Computed values

1. ZrV2O6I2 (space group P-3m1): r²SCAN calculated density 2.78 g/cc, energy relative to the most stable decomposition products 44 meV per atom, cohesive energy Ec 5.55 eV atom⁻¹
2. SbTe2, freestanding sheet: r²SCAN electronic DOS in a window of about ±0.2 eV centered on the Fermi energy 0.614 states/eV per atom